Simulation summary

Task: estimate the r2SCAN result for LaY3V4O16 [C222] (at 300 K).
Answer: lattice thermal conductivity κ_L of an individual 100 nm crystallite along the a axis 5.5 W/m-K, b-axis lattice thermal conductivity of a single 100 nm grain 3.7 W/m-K and c-axis κ_ph within one 100 nm crystallite 3.7 W/m-K

Task: estimate the r²SCAN+rVV10 result for CuGa5Te8 [P-42m] (at 600 K).
Answer: lattice thermal conductivity κ_L of an individual 100 nm crystallite along the a axis 1.8 W/m-K, b-axis lattice thermal conductivity of a single 100 nm grain 1.8 W/m-K and c-axis κ_ph within one 100 nm crystallite 1.2 W/m-K

Task: estimate the r2SCAN result for Li2Ga2GeS6 [Fdd2] (at 300 K).
Answer: lattice thermal conductivity κ_L of an individual 100 nm crystallite along the a axis 1.3 W/m-K, b-axis lattice thermal conductivity of a single 100 nm grain 0.93 W/m-K and c-axis κ_ph within one 100 nm crystallite 0.86 W/m-K

Q: What does r²SCAN+rVV10 give for MnPt3O8 [R-3m] (at 600 K)?
A: The lattice thermal conductivity κ_L of an individual 100 nm crystallite along the a axis is 29 W/m-K, the b-axis lattice thermal conductivity of a single 100 nm grain is 29 W/m-K and the c-axis κ_ph within one 100 nm crystallite is 1.5 W/m-K.